| Formula | Space group | Functional | Remark | Density of states within about 0.2 eV of the Fermi level [states/eV per atom] | Mean Fermi velocity [10⁵ m/s] | Spin polarisation near the Fermi level [%] | Largest spin moment on one atom [μB] |
|---|---|---|---|---|---|---|---|
| L12 TiCo3 | Pm-3m | DFT-r2SCAN | doubtful | 0.834 | 2.795 | -92.17 | 1.277 |